{"formula": "cubic ordered In0.875Al0.125Sb", "sg": "F-43m, No. 216", "xc": "r²SCAN + SOC", "valence spin splitting [meV]": 0.00, "conduction spin splitting [meV]": 0.00}
{"formula": "Ti5W3In2", "sg": "P63/mmc", "xc": "DFT (r2SCAN)", "density [g/cm³]": 9.28, "energy above competing phases [meV/atom]": 209, "cohesive energy [eV/atom]": 5.19, "states at Fermi level [per eV per atom]": 0.88}